DFT results

cubic ZrOS(110)/monoclinic LaTaO4(100) junction; r2SCAN+rVV10; work of interfacial separation 1.69 J/m2; minimum atom–atom distance between film and substrate 2.20 Å; interface dipole 2.23 eV
rock-salt MgO(100)/cubic Ge(110) junction, fit 4; r2SCAN+rVV10; work of interfacial separation 0.247 J/m2; minimum atom–atom distance between film and substrate 3.07 Å; interface dipole -0.317 eV
cubic ErSb(100)/tetragonal InGaAs2(100) [zincblende (110)] junction; r2SCAN+rVV10 (remark: this method failed a lab check: work of separation); work of interfacial separation 0.588 J/m2
tetragonal PrSF(001)/cubic BaSnO3(100) junction, fit 3; r2SCAN+rVV10; work of interfacial separation 0.998 J/m2; minimum atom–atom distance between film and substrate 2.22 Å; interface dipole 1.19 eV
R-3c Ga2O3(0001) on Pnma LaBO3(100); r2SCAN+rVV10; work of interfacial separation 1.73 J/m2; minimum atom–atom distance between film and substrate 1.92 Å; interface dipole 0.47 eV
rhombohedral CuGaO2(01-12)/half-Heusler NbFeSb(100) junction; r2SCAN+rVV10; work of interfacial separation 1.41 J/m2; minimum atom–atom distance between film and substrate 1.97 Å; interface dipole 0.164 eV
orthorhombic Ir3Si4(100)/AlB2-type YSi2(10-10) junction; r2SCAN+rVV10; work of interfacial separation 2.59 J/m2; minimum atom–atom distance between film and substrate 2.30 Å; contact potential difference Φ(Ir3Si4) − Φ(YSi2) 0.204 eV
cubic PbSe(100)/tetragonal LaOF(001) junction; r2SCAN+rVV10; work of interfacial separation 0.532 J/m2; minimum atom–atom distance between film and substrate 2.39 Å; interface dipole -0.585 eV
tetragonal ZnGeAs2(100)/tetragonal ZnGeP2(100) junction, fit 3; r2SCAN+rVV10; work of separation (WoS) 2.21 J/m2; d_min across the interface 2.33 Å; interface dipole 0.01 eV
rhombohedral Al4C3(0001)/orthorhombic Bi2TeO5(100) junction; r2SCAN+rVV10; work of interfacial separation 0.87 J/m2; minimum atom–atom distance between film and substrate 1.96 Å; interface dipole 0.49 eV
antifluorite Mg2Si(110)/rock-salt MgO(100) junction; r2SCAN+rVV10; work of interfacial separation 0.491 J/m2; minimum atom–atom distance between film and substrate 2.10 Å; interface dipole 1.26 eV
P-3m1 Co2AlSi2(11-20) on Fm-3m CaO(100); r2SCAN+rVV10 (remark: this method failed a lab check: work of separation); work of interfacial separation 0.975 J/m2
fcc Co(111)/orthorhombic V2B3(010) junction; r2SCAN+rVV10; work of interfacial separation 4.62 J/m2; minimum atom–atom distance between film and substrate 2.36 Å; contact potential difference Φ(Co) − Φ(V2B3) 0.993 eV
cubic TiCoSb(110)/cubic GeTe(110) junction; r2SCAN+rVV10; work of interfacial separation 2.03 J/m2; minimum atom–atom distance between film and substrate 2.46 Å; interface dipole -0.517 eV
tetragonal Ir3Si(101)/hexagonal SrPd5(0001) junction; r2SCAN+rVV10; work of interfacial separation 3.88 J/m2; minimum atom–atom distance between film and substrate 2.46 Å; contact potential difference Φ(Ir3Si) − Φ(SrPd5) 0.04 eV
film of Pt(111) on MoB(110) (α-MoB structure); r2SCAN+rVV10 (remark: this method failed its lab check); work of separation (WoS) 4.28 J/m2; W_adh (upper limit 2 × metal surface energy) 4.20 J/m2